formula, symmetry, system, method, remark, result
monoclinic Ba3In2Sn4, "C2/m, no. 12", -, r2SCAN meta-GGA, -, elastic constant C44 18.5 GPa; elastic constant C55 17.1 GPa; elastic constant C66 34.1 GPa; elastic constant C15 0.8 GPa; elastic constant C25 -3.5 GPa; elastic constant C35 -6.2 GPa
monoclinic Sb3AsTe6, "Cm, no. 8", -, r2SCAN+rVV10, -, calculated band gap 0.36 eV
melt-quenched amorphous Ge0.72La0.05Te0.23Ox, -, -, r2SCAN+rVV10, a learned potential made the glass, average BEC of Ge 3.52 e; average BEC of La 4.16 e; average BEC of O -1.85 e; average BEC of Te 3.88 e
cubic Cu6IrO8Cl, "Fm-3m, no. 225", -, r2SCAN meta-GGA, -, magnetic moment 0.00 μB/atom
monoclinic NbZnI4, "C2/m, no. 12", -, r2SCAN+D3(BJ), -, mean distance d_avg of the 6 nearest atoms from the Zn site 2.877 angstrom
SrCaGe2N4, I-4, -, r2SCAN meta-GGA, -, main Raman peak position 513 1/cm; percent area of the most intense Raman band 55; scattering efficiency of the most intense Raman band 290 ×10⁻⁹ per cm per sr; sum of the scattering efficiencies of all Raman lines 530 ×10⁻⁹ per cm per sr; average high-frequency dielectric constant ε_∞ 5.25
orthorhombic MgPbAsP, "I2_12_12_1, no. 24", -, DFT-LDA, -, V/N 26.5 Å³ per atom
trigonal ordered MgSe0.5S0.5, "P3m1, no. 156", -, r2SCAN meta-GGA, signs depend on the cell's orientation, piezoelectric constant e15 0.17 C m⁻²; piezoelectric constant e22 -0.04 C m⁻²; piezoelectric constant e31 0.22 C m⁻²; piezoelectric constant e33 -0.54 C m⁻²
BaYbAsCl, R3m, -, HSE06 hybrid DFT, -, calculated band gap 1.01 eV
trigonal ErYCBr2, "P3m1, no. 156", -, r2SCAN+rVV10, 4f levels left out, distance to the convex hull 2 meV atom⁻¹; mass per unit volume 6.11 g/cc
triclinic CsHg2Br4, "P-1, no. 2", "wavelength: 355, thickness: 2000, diameter: 80, bias: 5, gap: HSE06, bands: semilocal", AMSET (on r2SCAN's bands), -, μ_n (photodiode) 1.4 cm²/Vs; hole mobility in the photodiode 0.4 cm²/Vs
rhombohedral Li3Tl3VCl8, "R-3m, no. 166", -, r2SCAN+U+rVV10 shifted to the HSE06 gap, -, "calculated absorption threshold measured from the band-gap energy 2.50 eV; E_onset (direct absorption, α = 10/μm) 4.23 eV; optical absorption coefficient for vertical transitions at a wavelength of 589 nm 0.19 per μm; theoretical maximum power conversion efficiency of a 0.5 μm thick solar cell from direct absorption 5.3 %"